Sc2S2Te in Immm by hybrid DFT (HSE06) -> theoretical E_gap 1.6 eV
LaYO3 in Imma, electrons by HSE06 with spin–orbit coupling -> (S²σ/τ)_max at T = 600 K subject to abs(S) ≥ 100 μV/K 11 ×10¹⁰ W/(m K² s)
Mg4Hg3S6Se in R3m, no. 160, at 1 GPa by DFT-PBEsol -> average volume per atom 24 Å³/atom
La2Cu3 in Cmce, no. 64 by DFT (r2SCAN) -> spectral reflectance R(λ) at 450 nm 51 %, spectral reflectance R(λ) at 550 nm 63 %, spectral reflectance R(λ) at 633 nm 66 %, spectral reflectance R(λ) at 650 nm 67 %
SnSi2Ge3 in P3m1, no. 156 by DFT-PBEsol -> min. optical phonon freq. at Γ (imag. as negative) 33.65 cm-1
Sc2Rh4Pt2B in I4/mmm, no. 139 by DFT (r2SCAN) -> elastic modulus c11 358 GPa, elastic modulus c12 131 GPa, elastic modulus c13 162 GPa, elastic modulus c33 335 GPa, elastic modulus c44 95.5 GPa, elastic modulus c66 85.4 GPa
Rb2MnAlSe4 in Fddd, no. 70 by r²SCAN+rVV10 -> unscreened plasma frequency 0.92 eV, Fermi-surface rms average of vF 1.87 ×10⁵ m/s, ρ0 × λ 126 ×10⁻¹⁶ Ω m², smallest principal plasma frequency 0.79 eV, ωp,max 1.03 eV, electrical resistivity times electron mean free path (ρ·λ) for transport along the best axis 94.8 ×10⁻¹⁶ Ω m²
Ta3Ru3GeSi2 in P-62m, no. 189 by r²SCAN+SOC (remark: doubtful: it includes the strain energy of another functional's geometry) -> E_form -0.6 eV atom⁻¹